First-principles data

## CdMnI4 [C2/m, monoclinic]
r2SCAN+U+rVV10 results
shear modulus: 10 GPa
Young's modulus: 25 GPa

## TaNbNi2B2 [Amm2]
r2SCAN meta-GGA results
shear modulus: 157 GPa
Young's modulus: 393 GPa
Poisson ratio: 0.25
density: 10.4 g/cm³
hydrostatic bulk modulus: 264 GPa
universal anisotropy index: 0.37

## Ti2PdC [P63/mmc, hexagonal]
r2SCAN meta-GGA results
shear modulus: 61 GPa
Young's modulus: 166 GPa

## Mo8Cr [I4/mmm]
r2SCAN meta-GGA results
shear modulus: 124 GPa
Young's modulus: 318 GPa
Poisson ratio: 0.28
density: 9.90 g/cm³
hydrostatic bulk modulus: 245 GPa
universal anisotropy index: 0.31

## Y2MgMnO6 [C2/m, monoclinic]
r2SCAN+U results
shear modulus: 77.2 GPa
Young's modulus: 201 GPa
Poisson ratio: 0.30
density: 5.38 g/cm³
hydrostatic bulk modulus: 164 GPa
universal anisotropy index: 1.1

## C14 TbMg2
r2SCAN meta-GGA results
shear modulus: 23.8 GPa
Young's modulus: 60.6 GPa
Poisson ratio: 0.27
density: 4.42 g/cm³
hydrostatic bulk modulus: 44.3 GPa
universal anisotropy index: 0.14

## FeH10C8O12 [P-1, triclinic]
r2SCAN+U+rVV10 results
shear modulus: 17.8 GPa
Young's modulus: 45.5 GPa
Poisson ratio: 0.28
density: 2.11 g/cm³
hydrostatic bulk modulus: 23.4 GPa
universal anisotropy index: 5.7

## Ti2MnRh [Fm-3m, cubic]
r2SCAN meta-GGA results
shear modulus: 96 GPa
Young's modulus: 249 GPa